| formula | space group | method | energy to lift an f electron into the empty bands, in the Hubbard-I limit [eV] |
|---|---|---|---|
| ZnSmSb2 | P4/nmm | GGA-PBEsol | 6.2 |